First-principles data

Task: estimate the HSE06 result for Sn2SI2 (#12).
Answer: theoretical minimum direct band gap 2.41 eV

Task: estimate the PBEsol+U+V (U and V by linear response) result for Mn2AgAsSe (#8) (element: Mn).
Answer: highest PBEsol+U+V on-site magnetic moment 4.38 μB

Q: What does PET-OMat-S (machine-learned potential) give for the lead lanthanum titanium oxide PbLaTi2O6 (#155)?
A: The lowest zone-center optical phonon frequency (negative if imaginary) is 40.46 cm-1.

Task: estimate the GGA-PBEsol result for LiMgIrZn (F-43m).
Answer: density 8.42 g/cm^3 and total density of states (TDOS) at EF 0.29 per eV per atom